DFT results

Calculations on Cu$_{5}$TiZn$_{2}$ (space group I4/mmm, No. 139) with r2SCAN yield a states at the Fermi level per eV per atom of its element (Ti 3d) of 1.17, a states at the Fermi level per eV per atom of its element (Cu 3d) of 0.076 and a states at the Fermi level per eV per atom of its element (Zn 3d) of 0.005. With r2SCAN, we obtain for Al$_{2}$NiPd$_{5}$ (space group Pbam, No. 55) a states at the Fermi level per eV per atom of its element (Ni 3d) of 1.45, a states at the Fermi level per eV per atom of its element (Pd 4d) of 0.27 and a states at the Fermi level per eV per atom of its element (Al 3p) of 0.18. Calculations on CrAu14In (space group Amm2) with r2SCAN yield a states at the Fermi level per eV per atom of its element (Cr 3d) of 0.38, a states at the Fermi level per eV per atom of its element (Au 5d) of 0.085, a states at the Fermi level per eV per atom of its element (In 5s) of 0.089 and a states at the Fermi level per eV per atom of its element (In 5p) of 0.46. Calculations on Dy2Rh3Sn5 (space group Cmc21) with r2SCAN yield a states at the Fermi level per eV per atom of its element (Dy 5d) of 0.47, a states at the Fermi level per eV per atom of its element (Rh 4d) of 0.36, a states at the Fermi level per eV per atom of its element (Sn 5s) of 0.040 and a states at the Fermi level per eV per atom of its element (Sn 5p) of 0.29. Calculations on 4H-BaRhO3 (space group P63/mmc) with r2SCAN yield a states at the Fermi level per eV per atom of its element (Ba 5d) of 0.085, a states at the Fermi level per eV per atom of its element (Rh 4d) of 1.34 and a states at the Fermi level per eV per atom of its element (O 2p) of 0.32. Calculations on Pt2Cu5 (space group C2/m) with r2SCAN yield a states at the Fermi level per eV per atom of its element (Pt 5d) of 0.34 and a states at the Fermi level per eV per atom of its element (Cu 3d) of 0.12. Calculations on BCErNi (space group P4/nmm, No. 129) with r2SCAN yield a states at the Fermi level per eV per atom of its element (Er 5d) of 0.18, a states at the Fermi level per eV per atom of its element (Ni 3d) of 0.19, a states at the Fermi level per eV per atom of its element (B 2p) of 0.10 and a states at the Fermi level per eV per atom of its element (C 2p) of 0.093. Calculations on B$_{2}$CrRh$_{5}$Sc$_{2}$ (space group P4/mbm, No. 127) with r2SCAN yield a states at the Fermi level per eV per atom of its element (Sc 3d) of 0.21, a states at the Fermi level per eV per atom of its element (Cr 3d) of 0.56, a states at the Fermi level per eV per atom of its element (Rh 4d) of 0.33 and a states at the Fermi level per eV per atom of its element (B 2p) of 0.11. With r2SCAN, we obtain for IrMgPtTi (space group F$\bar{4}$3m, No. 216) a states at the Fermi level per eV per atom of its element (Ti 3d) of 0.82, a states at the Fermi level per eV per atom of its element (Ir 5d) of 0.65 and a states at the Fermi level per eV per atom of its element (Pt 5d) of 0.58. With r2SCAN, we obtain for AuFe$_{4}$Ti (space group F$\bar{4}$3m, No. 216) a states at the Fermi level per eV per atom of its element (Ti 3d) of 0.79, a states at the Fermi level per eV per atom of its element (Fe 3d) of 0.38 and a states at the Fermi level per eV per atom of its element (Au 5d) of 0.086. Calculations on Ba$_{6}$ClGe$_{2}$I$_{3}$ (space group C2/m, No. 12) with r2SCAN+rVV10 yield a states at the Fermi level per eV per atom of its element (Ba 5d) of 0.12, a states at the Fermi level per eV per atom of its element (Ge 4s) of 0.00, a states at the Fermi level per eV per atom of its element (Ge 4p) of 0.36, a states at the Fermi level per eV per atom of its element (I 5p) of 0.005 and a states at the Fermi level per eV per atom of its element (Cl 3p) of 0.001. With r2SCAN, we obtain for Zr3AuC (space group Cmcm) a states at the Fermi level per eV per atom of its element (Zr 4d) of 0.72, a states at the Fermi level per eV per atom of its element (Au 5d) of 0.11 and a states at the Fermi level per eV per atom of its element (C 2p) of 0.078. Calculations on ZrMnCuSi2 (space group I-4m2) with r2SCAN yield a states at the Fermi level per eV per atom of its element (Zr 4d) of 0.51, a states at the Fermi level per eV per atom of its element (Mn 3d) of 0.59, a states at the Fermi level per eV per atom of its element (Cu 3d) of 0.064 and a states at the Fermi level per eV per atom of its element (Si 3p) of 0.073. With r2SCAN, we obtain for HfTiW (space group Imma) a states at the Fermi level per eV per atom of its element (Hf 5d) of 1.84, a states at the Fermi level per eV per atom of its element (Ti 3d) of 1.55 and a states at the Fermi level per eV per atom of its element (W 5d) of 0.65. Calculations on AgCaIn$_{5}$ (space group P4/mmm, No. 123) with r2SCAN yield a states at the Fermi level per eV per atom of its element (Ca 3d) of 0.36, a states at the Fermi level per eV per atom of its element (Ag 4d) of 0.095, a states at the Fermi level per eV per atom of its element (In 5s) of 0.12 and a states at the Fermi level per eV per atom of its element (In 5p) of 0.39. Calculations on tetragonal Cr$_{5}$Si$_{3}$ with r2SCAN yield a states at the Fermi level per eV per atom of its element (Cr 3d) of 0.75 and a states at the Fermi level per eV per atom of its element (Si 3p) of 0.12.